{"compound": "Cr2SnC", "space_group": "R3m", "method": "r2SCAN meta-GGA", "remark": "another spin order may be lower", "total magnetic moment [μB/formula unit]": 4.89}
{"compound": "Mg2SnSe4", "space_group": "Pnma", "method": "r2SCANh", "total magnetic moment [μB/formula unit]": 0.00}
{"compound": "Cl4 F2 K2 V1", "space_group": "No. 12", "method": "r2SCAN+U+rVV10", "total magnetic moment [μB/formula unit]": 0.00}
{"compound": "Ca1 Co4 Cu3 O12", "space_group": "No. 71", "method": "r2SCAN meta-GGA", "remark": "the magnetic order is undecided", "total magnetic moment [μB/formula unit]": 1.0}
{"compound": "Sn3S5", "space_group": "Pnma", "method": "r2SCAN+rVV10", "total magnetic moment [μB/formula unit]": 0.00}
{"compound": "B1 C1 Cu1 Fe1", "space_group": "No. 38", "method": "GGA-PBEsol", "remark": "not the ground state", "total magnetic moment [μB/formula unit]": 1.08}
{"compound": "lead metatantalate (PbTa2O6)", "space_group": "No. 62", "method": "r2SCAN meta-GGA", "total magnetic moment [μB/formula unit]": 0.00}
{"compound": "B1 Cl1 In2 La6", "space_group": "No. 225", "method": "HSEsol", "total magnetic moment [μB/formula unit]": 0.00}
{"compound": "Cl8 Cr1 Pb1 Sn2", "space_group": "No. 2", "method": "r2SCAN+U+rVV10", "total magnetic moment [μB/formula unit]": 0.00}
{"compound": "2H-BaMnO3", "space_group": "P63/mmc", "method": "AM05", "remark": "other calculations of this phase find no net moment", "total magnetic moment [μB/formula unit]": 2.95}
{"compound": "BaAuTeF", "space_group": "P4/nmm", "method": "r2SCAN+rVV10", "total magnetic moment [μB/formula unit]": 0.00}
{"compound": "Ba3Nb6Si4O26", "space_group": "P-62m", "method": "r2SCAN meta-GGA", "total magnetic moment [μB/formula unit]": 0.00}
{"compound": "Mn7Si3O14", "space_group": "P21", "method": "r2SCAN meta-GGA", "total magnetic moment [μB/formula unit]": 0.00}
{"compound": "Ba1 Cl6 V2", "space_group": "No. 162", "method": "r2SCAN+U", "remark": "the magnetic order is undecided", "total magnetic moment [μB/formula unit]": 6.00}
{"compound": "Os3 Re1 Si4", "space_group": "No. 146", "method": "r2SCAN meta-GGA", "total magnetic moment [μB/formula unit]": 0.00}
{"compound": "Fe1 Ga2 Te4", "space_group": "No. 111", "method": "GGA-PBEsol", "total magnetic moment [μB/formula unit]": 0.00}